Simulation summary

CaMg2F6 (C2/m) by DFT (r2SCAN) -> static relative permittivity 6
tetragonal BiOCl(001) deposited on hexagonal MoSe2(0001) by r²SCAN+rVV10 -> work of separation per unit area 0.267 J m-2, shortest interfacial contact distance 3.51 Å, interfacial dipole -0.0393 eV
InWO4F (C2/m) by DFT (r2SCAN) -> energy above the hull (EAH) 29 meV per atom, energy of cohesion 5.51 eV per atom, ρ 5.27 g/cm3, formation energy with SOC -2.271 eV per atom
hexagonal LaZn5(0001) deposited on hexagonal Nb2GaC(0001) by r²SCAN+rVV10 -> work of separation per unit area 4.27 J m-2, shortest interfacial contact distance 2.74 Å, contact potential difference Φ(LaZn5) − Φ(Nb2GaC) -0.08 eV
BiZnO3 (P-1) by DFT (r2SCAN) -> theoretical smallest valence-to-conduction band separation at the same k-point 1.47 eV, theoretical band-gap energy (incl. SOC) 1.28 eV
MnAl2I2Cl6 (C2/m) by r²SCAN+U+rVV10 -> energy above the hull (EAH) 71 meV per atom, ρ 2.77 g/cm3, formation energy with SOC -1.444 eV per atom
HgOs2F11 (C2/m) by DFT (r2SCAN) -> energy above the hull (EAH) 32 meV per atom, energy of cohesion 3.71 eV per atom, ρ 5.69 g/cm3, formation energy with SOC -1.827 eV per atom
ZrSnS4 (C2/m), two-dimensional (2D) nanosheet, 1L nanosheet by r²SCAN+D3(BJ) -> VBM depth below vacuum 7.0 eV
Li2Mg (Cmcm) by DFT (r2SCAN) (remark: without LO-TO splitting) -> top zone-centre optical mode 329 cm⁻¹
C6N4S2Cl2 (P21/c) by r²SCAN+rVV10 -> energy above the hull (EAH) 260 meV per atom, energy of cohesion 5.13 eV per atom, ρ 2.09 g/cm3
lithium calcium germanate (I-42m), lithium monovacancy by r²SCAN with HSE06 band edges (remark: further charges may be stable) -> ε(0/−) − Ev 1.52 eV, Ec − ε(0/−) 4.66 eV
TlInThCl6 (P-31c) by r²SCAN+rVV10 -> average partial charge on thallium by Bader partitioning 0.80 e, average partial charge on indium by Bader partitioning 0.83 e, average partial charge on thorium by Bader partitioning 2.61 e, average partial charge on chlorine by Bader partitioning -0.71 e
γ-In2S3 (P-3m1) by hybrid DFT (HSE06) -> theoretical bandgap 1.4 eV [expt.: In2S3 (γ, P-3m1): optical gap 1.88 eV (300 K, As-doped, absorption)]
Ir(001)/Si3N4(0001) (β-silicon nitride structure) by r²SCAN+rVV10 (remark: this method failed its lab check) -> interface separation energy 2.61 J m-2, work of adhesion (lesser of the work of separation and twice the metal surface energy) 2.61 J m-2, wetting angle 105 °
TiVCu4Zn2 (P4/mmm) by r²SCAN + SOC -> μ_orb of V (spins ∥ c) -0.021 μ_B, m_orb(V) for M ∥ b -0.020 μ_B
I4/mmm Ba2ZrS4(001) on Fm-3m Rb2TeCl6(110), fit 2 by r²SCAN+rVV10 -> work of separation per unit area 0.222 J m-2, shortest interfacial contact distance 3.08 Å, interfacial dipole -0.0730 eV